With vdW-DF-C09, we obtain for a Ga atom occupying a Fe lattice site in Fe2CaBa3O9 in P-3m1 (1 in every 6 substituted) a net spin moment of the cell of 1 μB and a largest spin moment on one atom of 2.234 μB.

Calculations on Na substituting for Si (site 2 of 3) in open-framework Si (Si24) in Cmcm (1 in 36) with LDA yield a net spin moment of the cell of 0.984 μB and a largest spin moment on one atom of 0.306 μB.